| formula | symmetry | functional | remark | result |
|---|---|---|---|---|
| La2SbO5F | P21/c | r2SCAN | - | unit-cell volume 487.1 Å³; number of atoms in the cell 36 |
| RbKMgGeO4 | I-4 | SevenNet-l3i5 (machine-learned potential) | - | unit cell volume (16 atoms) 270.3 Å³ |
| BaPd3Ga2 | P6/mmm | r2SCAN | - | volume of the unit cell (Z = 1) 115.6 Å³ |
| SmCrO3 | Pnma | r2SCAN+U | - | volume of the conventional unit cell 226.4 Å³; number of atoms in the cell 20 |
| CeLaCs₂S₄ | P3̄m1, No. 164 | r2SCAN+rVV10 | - | unit cell volume (Z = 1) 254.5 Å³ |
| B2 MgLi | Pm3̄m, No. 221 | PET-OMat-S (machine-learned potential) | - | conventional cell volume (Z = 1) 40.10 Å³ |
| Ni₉Mn₈Li₁₀Ge₉ | Imm2, No. 44 | r2SCAN | - | unit cell volume 884.2 Å³; number of atoms in the cell 72; volume per atom 12.28 Å³ |
| Cs3Bi | Fm-3m | PBEsol | - | unit cell volume 777.3 Å³; number of formula units Z 4 |
| SiGe₇ | P4̄3m, No. 215 | GFN1-xTB (tight binding) | - | volume of the unit cell 192.3 Å³; number of atoms in the cell 8 |
| AgTlGeBr6 | P312 | r2SCAN+SOC | - | unit cell volume 297.9 Å³; number of formula units Z 1; volume per atom 33.10 Å³ |
| W (tungsten) | - | PBEsol | - | unit cell volume 31.46 Å³; number of atoms in the cell 2 |
| Ba2FeTaO6 | Fm-3m | LDA+U | not the ground state | unit cell volume 514.5 Å³; number of atoms in the cell 40 |
| Pd₂₄CuDy₄Na₃O₃₂ | Imm2, No. 44 | r2SCAN | - | cell volume V (128 atoms) 1524 Å³; volume per atom 11.91 Å³ |
| MoNi | P4/mmm, No. 123 | PBE | - | cell volume V (Z = 1) 26.42 Å³ |
| MnCr₅Sb₃ | Imm2, No. 44 | PBE | - | cell volume (Z = 4) 632.2 Å³ |
| Sn₅Te₆ | C2/m, No. 12 | r2SCAN+D3(BJ)-ATM | - | cell volume (Z = 2) 711.0 Å³ |
| YCu2Ga3 | P6/mmm | PET-MAD-S 1.6 (machine-learned potential) | - | unit-cell volume (Z = 1) 96.83 Å³; volume per atom 16.14 Å³ |
| chalcopyrite CuTlS₂ | - | r2SCANh | - | volume of the conventional unit cell 353.6 Å³; number of atoms in the cell 16 |
| HoGeSi | Cmcm | r2SCAN | - | unit-cell volume (12 atoms) 244.7 Å³; volume per atom 20.39 Å³ |
| InSnBi | P3m1 | PBEsol | - | volume of the conventional unit cell 88.41 Å³; number of atoms in the cell 3 |
| high-temperature Ru₂Ge₃ | - | PET-MAD-S 1.6 (machine-learned potential) | - | unit cell volume 306.4 Å³; number of formula units Z 4; volume per atom 15.32 Å³ |
| Al₄CuRu₃ | Pmmm, No. 47 | AM05 | - | unit cell volume 104.5 Å³; number of atoms in the cell 8; volume per atom 13.06 Å³ |
| BiSbBr₆ | P312, No. 149 | optB86b-vdW | - | cell volume V 274.7 Å³; number of atoms in the cell 8 |
| Pt₃SrAs | I4mm, No. 107 | r2SCAN | - | unit-cell volume 192.6 Å³; number of formula units Z 2; volume per atom 19.26 Å³ |
| GeSiO₄ | Cmmm, No. 65 | rigid-ion Morse (force field) | - | volume of the conventional unit cell 106.4 Å³; number of formula units Z 2 |
| B1 cadmium telluride | - | LAK | - | conventional cell volume (Z = 4) 241.2 Å³ |
| rock salt hafnium nitride | Fm3̄m, No. 225 | PBEsol | - | cell volume V 91.00 Å³; number of formula units Z 4 |
| HgBaK₂Sb₂ | Pmc2₁, No. 26 | r2SCAN+rVV10 | - | unit-cell volume (Z = 2) 421.1 Å³ |
| Sn₂AuSb | R3̄m, No. 166 | PBEsol | - | cell volume V (hexagonal axes) 301.2 Å³; number of formula units Z 3 |
| AlB₃N₄ | P4̄m2, No. 115 | PET-OMat-S (machine-learned potential) | - | volume of the unit cell (Z = 1) 55.99 Å³ |
| CuZr₂GeSi₃ | Cmcm, No. 63 | r2SCAN | - | cell volume V (Z = 4) 456.4 Å³ |
| NaBiO2 | C2/c | r2SCAN | - | unit cell volume (Z = 4) 248.2 Å³ |